Calculated properties

With r2SCAN meta-GGA, we obtain for the Y2Hf2N3(001) surface (C2/m) (outermost layer Hf, subsurface N) a specific surface energy of 1.80 J/m2.